| crystal | space group | system | theory | remark | result |
|---|---|---|---|---|---|
| IrCoAcO6 | P312 | - | r²SCAN+U | - | valence-band separation E_v1 − E_v2 within the VBM spin channel 0.09 eV |
| Np3PaK4S8 | R-3m | - | HSE06 | - | theoretical E_g (one spin channel) 3.80 eV |
| TlAlF4(001)/MgTi2O5(110) heterojunction | - | - | r²SCAN+rVV10 with HSE06 band edges | - | VBO (TlAlF4 relative to MgTi2O5) 0.489 eV; CBO (TlAlF4 relative to MgTi2O5) 1.30 eV |
| TaCu2F8 | P-3m1 | - | r²SCAN+U | - | copper 3d occupation number per atom 9.5; E_F-referenced center of mass of the occupied Cu 3d partial DOS -2.84 eV; tantalum 5d occupation number per atom 2.0; E_F-referenced center of mass of the occupied Ta 5d partial DOS -8.13 eV; fluorine 2p occupation number per atom 5.6; E_F-referenced center of mass of the occupied F 2p partial DOS -6.11 eV |
| Y3Pd2Si3 | Cmcm | holes | r²SCAN + SOC | The undoped crystal's own electrons and holes change the coefficient by 10 μV/K or more up to 10²¹ per cm³ at 300 K, up to 10²¹ at 600 K and up to 10²¹ at 900 K, and the second set's often at heavier doping and lower temperature too. Those values hang on the overlap, and on giving electrons and holes the same relaxation time. HSE06 gives these bands no gap | maximum power factor per unit relaxation time (PF/τ) at 600 K 1.4 ×10¹⁰ W/(m K² s) |
| CdZnTe2 | Cm | Cd vacancy, site 2a at 0.24 0 0.74, in the growth that favours it most | r²SCAN+rVV10 with HSE06 band edges | - | ΔE_f(q = +2) with the Fermi energy at the VBM 1.68 eV; ΔE_f(q = +1) with the Fermi energy at the VBM 1.96 eV; ΔE_f(q = 0) with the Fermi energy at the VBM 1.84 eV; ΔE_f(q = -1) with the Fermi energy at the VBM 2.04 eV; ΔE_f(q = -2) with the Fermi energy at the VBM 2.53 eV |
| Cu2Pd6Mg | P4_2/mnm | - | r²SCAN | - | principal component of the electric field gradient at the magnesium site -0.48 ×10²¹ V/m²; electric field gradient asymmetry η at the magnesium nucleus 0.34; magnitude of the Mg quadrupole coupling constant 2.29 MHz; highest-frequency Mg NQR line 0.673 MHz; principal component of the electric field gradient at the copper site -0.76 ×10²¹ V/m²; electric field gradient asymmetry η at the copper nucleus 0.17 |
| Al2In2S2TeSe | Pm | - | TASK | - | electron band mass 0.46 m_e |
| MoS3 | Imma | -1% biaxial strain in the (001) plane | r²SCAN | - | lowest zone-center optical phonon frequency (negative if imaginary) -187.1 cm^-1 |
| AlRbF4 | Pmmn | at 300 K | r²SCAN | - | cubic anharmonic force as a percentage of the harmonic force at classical thermal displacements 17; four-phonon share of heat-carrying phonon scattering in per cent 17; coherence contribution to lattice thermal conductivity in percent 19 |
| Ra4CaMn2MoO12 | R3m | - | r²SCAN+U | - | largest local spin moment inside an integration sphere 2.55 μ_B |
| LaAg6Al2 | P4/mmm | - | r²SCAN | - | real permittivity ε′ at 633 nm -11; dielectric loss factor ε″ at 633 nm wavelength 15 |
| Ta4C3N | Pm-3m | - | r²SCAN | - | density of states at the Fermi level 0.33 per eV per atom |
| SnRh3Sr2 | R-3m | - | r²SCAN | - | principal component of the electric field gradient at the strontium site 1.47 ×10²¹ V/m²; electric field gradient asymmetry η at the strontium nucleus 0.00; magnitude of the Sr quadrupole coupling constant 10.9 MHz; highest-frequency Sr NQR line 1.81 MHz; principal component of the electric field gradient at the rhodium site -6.65 ×10²¹ V/m²; electric field gradient asymmetry η at the rhodium nucleus 0.28 |
| KBa3NpS6 | R-3c | - | r²SCAN+rVV10 | - | electron effective mass for density of states calculations 7.2 m_e; CB effective density of states at room temperature 4.8e+20 cm⁻³; separation between the lowest conduction band and the next one of the same spin 0.00 eV; effective hole mass 3.8 m_e; density-of-states mass m_d* for holes 3.1 m_e; effective density of states at the valence band edge at room temperature 1.4e+20 cm⁻³ |
| Sc6AsSe5 | C2/m | (10-1) surface | r²SCAN | - | surface energy γ 0.6 J/m2 |